Simulation summary

r2SCAN gives Ga3O4 (C2/m) a volume of the conventional unit cell of 362.6 Å³ and a number of formula units Z of 4.
PBEsol predicts that Bi4Mg4YbEu (C2/m, #12) has a volume of the conventional unit cell of 589.0 Å³, a number of formula units Z of 2 and a volume per atom of 29.45 Å³.